Computed values

C15 TiFe₂ was studied in r2SCAN, where its volume of the conventional unit cell (Z = 8) equals 318.2 Å³ and its volume per atom equals 13.26 Å³.
manganese thiochromite (MnCr₂S₄) in C2/m was studied in r2SCAN, where its volume of the conventional unit cell (Z = 2) equals 244.0 Å³.
Na2AgSb in Cmcm was studied in PBEsol, where its volume of the conventional unit cell equals 410.2 Å³ and its number of formula units Z equals 4.
Within r²SCAN+U, Na4WO5 in P-1 is found to have a volume of the conventional unit cell (Z = 2) of 237.8 Å³ and a volume per atom of 11.89 Å³.
HP3-silicon(IV) sulfide was studied in LDA, where its volume of the conventional unit cell equals 248.6 Å³ and its number of formula units Z equals 4.
TlBr₂I in P6₃/mmc was studied in HSE06, where its volume of the conventional unit cell equals 410.9 Å³, its number of formula units Z equals 2 and its volume per atom equals 51.36 Å³.
Within PBE, Ruddlesden-Popper Sr2SnO4 in I4/mmm is found to have a volume of the conventional unit cell (14 atoms) of 215.4 Å³.
Pd₂ZrTe₄ in P3m1 was studied in vdW-DF-cx, where its volume of the conventional unit cell equals 170.1 Å³ and its number of formula units Z equals 1.